Task: estimate the r2SCAN with the coupling to phonons result for ScAg5 (C2/m, monoclinic) (spin-orbit: if heavy).
Answer: Sommerfeld coefficient γ in r2SCAN, with any correction for spin-orbit coupling 10.42 mJ/(mol K²)